Simulation summary

1. Ca₅Ga₆O₁₄ (Cmc2₁): r2SCAN maximum longitudinal piezoelectric coefficient e_33* 0.11 C/m2, highest longitudinal piezoelectric charge constant d 1.1 pC/N, max. shear d coefficient 2.2 pC/N, absolute value of the hydrostatic piezoelectric charge coefficient 0.2 pC/N, highest longitudinal piezoelectric coefficient g 12.2 mV m/N, highest electromechanical coupling constant K² (thickness mode) 0.1 %
2. CO₂ (carbon dioxide) (P4₂/mnm), P41212 starting geometry: rVV10 total energy with respect to the P42/mnm structure 0.00 meV/atom
3. Ti₂WPt (Fm3̄m): PBEsol (remark: without LO-TO splitting) ω_max(Γ) 280 cm-1
4. C2H6TeI2 (C2/c): r²SCAN+rVV10 46 component of the elastic stiffness tensor in Voigt notation -3.5 GPa
5. In3GaTeS3 (Pm): PBEsol (remark: without LO-TO splitting) ω_max(Γ) 323 cm-1
6. Pd₈AlSb₂ (Immm): r2SCAN real relative permittivity (n² − k²) at 633 nm -6.8, absorptive part ε_2 of the complex permittivity for 633 nm light 19
7. CaAg2Ge2 (I4/mmm), +3% biaxial strain in the (001) plane: PET-OMAD-S (machine-learned potential) strain energy 9.393 meV/atom, mean in-plane stress σ_∥ (positive = tensile) 2.280 GPa
8. ordered MgS₀.₂₅Se₀.₂₅Te₀.₅ (Amm2): r2SCAN softest optical mode frequency at q = 0 (negative if unstable) 42.98 cm-1
9. Sn₂HgS₃ (I4/mmm), neutral antisite Sn on the S sublattice (Sn_S) (next to 4 Hg and 2 Sn), 30 atoms per supercell: PBEsol density of electronic states g(E) within roughly 0.4 eV on either side of the Fermi level 0.251 states/eV per atom
10. Ca6SbO8 (Fm-3m): r2SCAN unscreened plasma frequency 1.87 eV, rms electron group velocity at E_F 3.42 ×10⁵ m/s, resistivity–mean free path product (ρλ) 49.9 ×10⁻¹⁶ Ω m²
11. Ag₂AsPS₄ (P1): r²SCAN+rVV10 shifted to the HSE06 gap RI at 589 nm (vibration direction 49° from a) 2.63, n at 589 nm along the indicatrix axis 23° from the crystallographic c axis 2.87, RI at 589 nm (vibration direction 46° from a) 2.98
12. MgAg2SnSe4 (I-42m): MACE-MPA-0 (machine-learned potential) softest optical mode frequency at q = 0 (negative if unstable) 37.63 cm-1
13. ScMn₂Al₅ (I4/mmm), (100)-oriented surface, slab thickness = 3.9 Å: r2SCAN work function φ 4.1 eV
14. Ge3O4 (P42/mbc), S on O's site, site 8g at 0.33 0.83 0.25, in the growth that favours it most: r²SCAN with HSE06 band edges (remark: further charges may be stable) E_f(q = 0, E_F = E_VBM) 1.38 eV, E_f(q = -2, E_F = E_VBM) 7.06 eV
15. MgMn₄Si₈O₂₂ (P1): r²SCAN+U shear modulus μ 43.5 GPa, Young's modulus of elasticity 109 GPa, transverse contraction ratio 0.26, volumetric mass density 3.25 g/cm^3, bulk modulus (K) 71.3 GPa, universal anisotropy index A^U 0.95
16. HgInAsSe (R3m): r²SCAN with spin–orbit coupling (remark: The undoped crystal's own electrons and holes change the coefficient by 10 μV/K or more up to 10¹⁹ per cm³ at 300 K, up to 10¹⁹ at 600 K and up to 10²⁰ at 900 K, and the second set's often at heavier doping and lower temperature too. Those values, of which some even have their sign reversed, hang on the gap, and on giving electrons and holes the same relaxation time. r2SCAN can close a real gap) Seebeck coefficient S (undoped, DOS scattering, 300 K) -101 μV K⁻¹, Seebeck coefficient S (undoped, DOS scattering, 600 K) -72 μV K⁻¹, Seebeck coefficient S (undoped, DOS scattering, 900 K) -58 μV K⁻¹